First-principles data

Compound; Symmetry; Functional; Conventional cell volume (8 atoms) [Å³]
Sn4GeSiC2; Pm; r²SCAN; 180.0